Simulation summary

Q: What does r2SCAN with spin–orbit coupling give for electrons in coesite (SiO2) in C2/c?
A: The Seebeck coefficient at 600 K (doping 1e+18 per cm³) is -488 μV/K, the Seebeck coefficient at 600 K (doping 1e+19 per cm³) is -293 μV/K and the Seebeck coefficient at 600 K (doping 1e+20 per cm³) is -120 μV/K.

Q: What does HSE06 with spin–orbit coupling give for InAs₀.₂₅Sb₀.₇₅/In₀.₆₂₅Ga₀.₃₇₅Sb grown on In₀.₂₅Al₀.₇₅Sb(001) (remark: a layer has next to no gap)?
A: The electron barrier from the first layer into the second is 0.257 eV, the hole barrier from the first layer into the second is -0.080 eV, the calculated first layer's gap is 0.001 eV and the calculated second layer's gap is 0.177 eV.